Simulation summary

crystal  space group  system  theory  result
Ba₂Si (dibarium silicide)  Pnma, orthorhombic  (101) surface, Ba termination above Si and, on the other side, Ba termination above BaSi  r²SCAN  surface energy γ̄ (mean of top and bottom surfaces) 0.59 J m⁻²; mean surface stress (fxx + fyy)/2 (tension positive) 0.7 N/m
zinc-blende GaAs  F-43m  S on As's site next to Si on As's site  r²SCAN  complex binding energy for S_As⁺ + Si_As⁻ → (S_As-Si_As)⁰ (energy cost of separating the pair) 0.29 eV